Computed values

Q: What does DFT-r2SCAN give for CdIn2SiTe4 (space group I-42m)?
A: The unit-cell volume is 510.1 Å³ and the number of formula units Z is 2.

Task: estimate the PET-OMAD-S (machine-learned potential) result for Cd3Sb2 (space group Pn-3m).
Answer: unit-cell volume 300.3 Å³ and number of atoms in the cell 10

Q: What does DFT-PBE give for NaTl2Bi (space group Fm-3m)?
A: The unit-cell volume (16 atoms) is 494.7 Å³.

Task: estimate the DFT-r2SCAN result for YNb2C3 (space group P-3m1).
Answer: unit-cell volume 150.5 Å³ and number of formula units Z 2

Q: What does DFT-r2SCAN give for LiV2Mo4N8 (space group Pbam)?
A: The unit-cell volume is 291.0 Å³ and the number of atoms in the cell is 30.

Task: estimate the MACE-MPA-0+D3(BJ) (machine-learned potential) result for Rb3NaAuICl2 (space group Pm).
Answer: unit-cell volume (8 atoms) 289.2 Å³

Task: estimate the DFT-r2SCAN result for LiCaAs (space group P63/mmc).
Answer: unit-cell volume (Z = 2) 124.1 Å³ and volume per atom 20.68 Å³

Q: What does DFT-r2SCAN give for Cu2SeTe (space group P-6m2)?
A: The unit-cell volume is 75.01 Å³ and the number of formula units Z is 1.

Task: estimate the r2SCAN+U result for delafossite silver ferrite (space group R-3m).
Answer: unit-cell volume (hexagonal axes, Z = 3) 149.8 Å³

Task: estimate the r2SCAN+rVV10 result for ZrWO4 (space group P2/c).
Answer: unit-cell volume (Z = 2) 143.3 Å³ and volume per atom 11.94 Å³

Q: What does r2SCAN+rVV10 give for Mn2GeTaSe6 (space group P312)?
A: The unit-cell volume (Z = 4) is 1012 Å³ and the volume per atom is 25.29 Å³.

Task: estimate the DFT-PBEsol result for Lu3Pb7 (space group Cmmm).
Answer: unit-cell volume 536.9 Å³ and number of formula units Z 2

Q: What does DFT-r2SCAN give for Ti2AgAu5 (space group Cmmm)?
A: The unit-cell volume (Z = 2) is 271.4 Å³.

Q: What does HSE03 give for CaTi2N3 (space group Immm)?
A: The unit-cell volume is 140.9 Å³, the number of atoms in the cell is 12 and the volume per atom is 11.74 Å³.

Q: What does AM05 give for Zr2Al (space group I4/mcm)?
A: The unit-cell volume (12 atoms) is 245.0 Å³.

Task: estimate the DFT-r2SCAN result for V6Cr5In (space group Immm).
Answer: unit-cell volume (Z = 2) 311.0 Å³

Task: estimate the optB86b-vdW result for zirconium diselenide (space group P-3c1).
Answer: unit-cell volume (Z = 14) 1110 Å³ and volume per atom 26.43 Å³

Q: What does r2SCAN+SOC give for Ta2W2Re (space group I4mm)?
A: The unit-cell volume (Z = 2) is 163.9 Å³ and the volume per atom is 16.39 Å³.

Q: What does N12 give for Sc2CuAg2 (space group I4/mmm)?
A: The unit-cell volume is 178.4 Å³ and the number of atoms in the cell is 10.

Task: estimate the revPBE result for zircon-type yttrium arsenate (space group I41/amd).
Answer: unit-cell volume 331.0 Å³ and number of atoms in the cell 24

Task: estimate the r2SCAN+U result for FeRhO3 (space group P63/mmc).
Answer: unit-cell volume (Z = 2) 108.0 Å³

Task: estimate the DFT-PBEsol result for Ca3GeO (space group Imma).
Answer: unit-cell volume (20 atoms) 408.2 Å³ and volume per atom 20.41 Å³

Q: What does r2SCAN+rVV10 give for Rb2KAs (space group Fm-3m)?
A: The unit-cell volume (Z = 4) is 572.3 Å³.

Task: estimate the DFT-PBE result for ScAl2N3 (space group Cmc21).
Answer: unit-cell volume (24 atoms) 281.9 Å³